{"compound": "C16H9NO6", "space_group": "Pc", "method": "r2SCAN+rVV10 shifted to the HSE06 gap", "calculated absorption onset relative to the band gap [eV]": 0.19, "direct absorption edge (α = 10 μm⁻¹) [eV]": 2.77, "α_dir(589 nm) [per μm]": 0.00, "ideal PCE at 0.5 μm absorber thickness (direct transitions only) [%]": 6.1}
{"compound": "P-4m2 AlGaAs2(001) [zincblende (100)] on Pmc21 InGaN2(100) [wurtzite (11-20)]", "method": "r2SCAN+rVV10 with HSE06 band edges", "valence band offset E_v(AlGaAs2) − E_v(InGaN2) [eV]": 0.47, "conduction band offset E_c(AlGaAs2) − E_c(InGaN2) [eV]": 0.62}
{"compound": "rhombohedral Sr3YB3O9", "space_group": "#148", "system": "holes", "method": "HSE06+SOC", "remark": "The holes are so heavy that they may hop rather than move in bands, which the calculation assumes", "maximum PF/τ at 300 K [×10¹⁰ W/(m K² s)]": 8.9, "maximum PF/τ at 600 K [×10¹⁰ W/(m K² s)]": 8.3, "maximum PF/τ at 900 K [×10¹⁰ W/(m K² s)]": 7.5}
{"compound": "orthorhombic GaMg2La3", "space_group": "#65", "method": "r2SCAN", "remark": "metallic, and in good metals electrons carry most of the heat", "Wiedemann–Franz electronic thermal conductivity at 300 K [W/m-K]": 4.6, "ratio of bulk to shear moduli (K/G)": 1.78, "P-wave velocity V_P [km/s]": 3.72, "v_t [km/s]": 2.10, "average sound speed v_avg [km/s]": 2.34, "T_Debye [K]": 225, "theoretical minimum κ_L [W/m-K]": 0.46}
{"compound": "tetragonal LaLu3O4Bi4S8", "space_group": "#107", "method": "rev-vdW-DF2", "E_form [eV atom⁻¹]": -1.85}
{"compound": "tetragonal KCsTe", "space_group": "#129", "method": "HSE06+D3", "volume [A^3/atom]": 43.7}
{"compound": "pyrite-type MgO2 (110) surface", "system": "film thickness 3.4 Å", "method": "r2SCAN+D3(BJ)-ATM", "conduction band minimum below the vacuum level [eV]": 2.56}
{"compound": "Sr3Nb2As4", "space_group": "P2", "method": "r2SCAN", "mass density [g/cm3]": 5.08, "decomposition energy ΔE_d (compound minus competing phases) [meV atom⁻¹]": 152, "atomization energy per atom [eV atom⁻¹]": 4.26, "electronic density of states at the Fermi level N(E_F) [per eV per atom]": 0.12}
{"compound": "tetragonal KH2PO4", "space_group": "#122", "method": "r2SCAN", "O 2p PDOS per atom integrated over occupied states": 5.1, "band center ε_2p − E_VBM of occupied O states [eV]": -2.37}
{"compound": "monoclinic Cu2PuO10P2", "space_group": "#12", "method": "r2SCAN", "n-type DOS effective mass [mₑ]": 12, "conduction band effective density of states N_c at 300 K [cm⁻³]": 1.1e+21, "energy distance to the next-lowest conduction band with the same spin orientation [eV]": 0.12, "hole eff. mass [mₑ]": 4.2, "hole DOS effective mass [mₑ]": 5.8, "N_v at 300 K [cm⁻³]": 3.5e+20}
{"compound": "tetragonal RhMnTaTi", "space_group": "#99", "method": "r2SCAN", "net magnetization [μ_B/atom]": 0.00}
{"compound": "Rb3Mn2Cl8", "space_group": "C2/m", "method": "r2SCAN+U+rVV10", "average atomic basin volume of rubidium from Bader analysis [Å3]": 28.5, "average atomic basin volume of manganese from Bader analysis [Å3]": 12.7, "average atomic basin volume of chlorine from Bader analysis [Å3]": 34.4}